{"formula": "Ga4 Sr3", "sg": "Immm", "xc": "WC", "lowest zone-centre optic mode frequency (negative when imaginary) [cm^-1]": 54.43}
{"formula": "InTe2", "sg": "C2/m", "xc": "PBEsol", "average DOS within approximately ±0.2 eV of the Fermi level [states/eV per atom]": 0.353}
{"formula": "zincblende Ge0.5Si0.5", "case": "gap: HSE06, wavelength: 365, period: 100, width: 30, height: 150", "xc": "an index that was given by hand", "remark": "with an index that was given by hand", "wire-grid ER (365 nm) [dB]": 48.2, "WGP transmittance T at λ = 365 nm [%]": 60, "thin-film refractive index (n) at λ = 365 nm": 3.72, "film extinction coefficient at 365 nm": 2.42}
{"formula": "Ga2 N1 Sb1", "sg": "P3m1", "case": "at p = 5 GPa", "xc": "PET-OMat-S (machine-learned potential)", "volume per atom [Å³ per atom]": 17.8}
{"formula": "Au8 Cu3 In2", "sg": "Cmmm", "xc": "r2SCAN", "absorption cross section per particle volume (C_abs/V) for a small sphere immersed in water, 400 to 700 nm [μm²/μm³]": 22, "absorption cross section per particle volume (C_abs/V) for a small sphere immersed in water, 700 to 1350 nm [μm²/μm³]": 2.1}
{"formula": "Pd3 Pt1", "sg": "Cmmm", "xc": "r2SCAN + SOC", "spin-only magnetisation [T]": 0.35}
{"formula": "Au1 Nb2 S4", "sg": "P3m1", "xc": "r2SCAN+rVV10", "closest Au–S contact distance [Å]": 2.31, "closest Nb–S contact distance [Å]": 2.46}
{"formula": "Im-3m W(100) on Fm-3m PbSe(100)", "xc": "r2SCAN+rVV10", "remark": "this method failed a lab check: work of separation", "work of separation W_sep [J m-2]": 2.64}
{"formula": "cesium diuranate (Cs2U2O7)", "sg": "C2/m", "case": "+1.5% biaxial strain parallel to (001)", "xc": "PBEsol", "static relative permittivity": 15.3}
{"formula": "KLiSb2S4", "sg": "Cmcm", "xc": "r2SCAN", "average Bader charge of K [e]": 0.83, "average Bader charge of Li [e]": 0.87, "average Bader charge of Sb [e]": 1.28, "average Bader charge of S [e]": -1.07}
{"formula": "In1 Mg3 N1", "sg": "Pm-3m", "xc": "r2SCAN", "absorption cross section per particle volume (C_abs/V) for a small sphere immersed in water, 400 to 700 nm [μm²/μm³]": 30, "absorption cross section per particle volume (C_abs/V) for a small sphere immersed in water, 700 to 1350 nm [μm²/μm³]": 5.3}
{"formula": "ordered LaRh2Sn0.5Ge1.5", "sg": "P-4m2", "xc": "r2SCAN", "density of states at the Fermi level [per eV per atom]": 0.56}
{"formula": "C10H12P2O4", "sg": "P-1", "case": "at p = 2 GPa", "xc": "LDA", "me* [m_e]": 1.40}
{"formula": "beta-beryllium oxide", "case": "uniaxial strain ∥ [100]: +3%", "xc": "r2SCAN", "remark": "without LO-TO splitting", "maximum zone-center phonon frequency (no LO-TO splitting) [cm^-1]": 989, "experiment": "unstrained BeO (bromellite, P63mc): highest zone-centre phonon 1097 cm⁻¹ (Raman)"}
{"formula": "plutonium tetrachloride (PuCl4)", "sg": "P2/c", "xc": "r2SCAN+rVV10 shifted to the HSE06 gap", "calculated absorption threshold measured from the band-gap energy [eV]": 0.19, "direct optical absorption onset E_onset at 10 μm⁻¹ [eV]": 2.76, "589 nm absorption coefficient due to k-conserving transitions [per μm]": 0.00, "ideal solar conversion efficiency of a 0.5 micron thick PV cell without phonon-assisted absorption [%]": 11.2}
{"formula": "Ag5ZnGa", "sg": "P4/mmm", "xc": "r2SCAN", "real part of the dielectric function at 633 nm": -20, "ε″(633 nm)": 6.0}